Q: What does SevenNet-0+D3(BJ) (machine-learned potential) give for Cd₃HgMn₂Te₆ (space group P3m1) (remark: not the ground state)?
A: The cell volume is 399.1 Å³ and the number of formula units Z is 1.

Task: estimate the r2SCAN meta-GGA result for β-Y₂Si₂O₇.
Answer: volume of the conventional unit cell 286.9 Å³ and number of formula units Z 2

Q: What does r2SCAN+rVV10 give for Cs3Ca2USe6 (space group C2/m)?
A: The unit-cell volume is 783.4 Å³ and the number of formula units Z is 2.

Q: What does r2SCAN+rVV10 give for CeH₂Cl (space group P3̄m1)?
A: The unit cell volume is 132.5 Å³ and the number of atoms in the cell is 8.

Task: estimate the PET-MAD-S 1.6+D3(BJ) (machine-learned potential) result for Cd₂PAt (space group I4̄2d).
Answer: unit cell volume 521.4 Å³ and number of atoms in the cell 16

Task: estimate the HSE06 hybrid DFT result for In2Hf2O7 (space group C2/m).
Answer: unit cell volume (Z = 2) 332.2 Å³

Q: What does r2SCAN meta-GGA give for GeIrS (space group P21/c)?
A: The unit cell volume is 199.1 Å³ and the number of atoms in the cell is 12.

Q: What does r2SCAN+U give for Fe₂B₂O₅ (space group P1̄)?
A: The conventional cell volume (Z = 2) is 182.3 Å³.

Task: estimate the DFT (PBEsol) result for Ti₂ZnC (space group R3̄m).
Answer: volume of the conventional unit cell (hexagonal axes) 158.9 Å³, number of atoms in the cell 12 and volume per atom 13.24 Å³

Q: What does r2SCAN+rVV10 give for RhNb₂O₇ (space group P1)?
A: The volume of the conventional unit cell is 229.2 Å³ and the number of atoms in the cell is 20.

Task: estimate the r2SCAN meta-GGA result for BaHfSi₃O₉ (space group P6̄c2).
Answer: unit cell volume 396.6 Å³ and number of atoms in the cell 28

Q: What does rSCAN give for hexagonal close-packed Ni?
A: The cell volume (2 atoms) is 20.98 Å³ and the volume per atom is 10.49 Å³.